ZnGeAsP(10-11) surface [R3m], a half-occupied layer of Ge termination above P; r2SCAN; work function: 4.62 eV
WSnS3Se(110) surface [Imm2], 15.3 Å slab; LDA; work function: 5.60 eV
Mn4IrGa(100) surface [P2_1/m]; r2SCAN; work function: 3.43 eV
Lu2BiO2 [I4/mmm], (001) surface, ending in Bi over Lu; r2SCAN; work function: 4.90 eV
Rb7Ce4GdS12(131) surface [P2/m]; r2SCAN+rVV10; work function: 3.59 eV
HfNiCuSi2(001) surface [I-4m2], a half-occupied layer of Si termination above NiCu; r2SCAN; work function: 4.81 eV
Nb4NiInC2(11-20) surface [P-6m2], 4.7 Å slab; r2SCAN; work function: 3.92 eV
LuNi2B2C(112) surface [I4/mmm], spin-unpolarized; r2SCAN; work function: 4.21 eV
L10-ordered MnGa(100) surface, a half-occupied layer of Ga termination above Mn; r2SCAN; work function: 4.50 eV
CaCu2Al(110) surface [Pna2_1]; PBEsol; work function: 2.90 eV
NaWO3(100) surface [P4/mbm]; r2SCAN; work function: 3.63 eV
Mg2IrGe2 [C2/m], (001) surface; r2SCAN; work function: 4.23 eV
TiIn2(100) surface [Cmmm], 4.2 Å slab; r2SCAN+SOC; work function: 3.95 eV
Ta2Pt4Ni3(001) surface [C2/m], 15.1 Å slab; PBEsol; work function: 4.92 eV
Ca19Ag8N7 [Fm-3m], (311) surface, ending in Ca2Ag (out of Ca7Ag) over N, Ag, 5 Ca (out of Ca7Ag) and 2 N; r2SCAN; work function: 2.97 eV
Sc2MgZn3(110) surface [P4/mmm]; r2SCAN; work function: 3.79 eV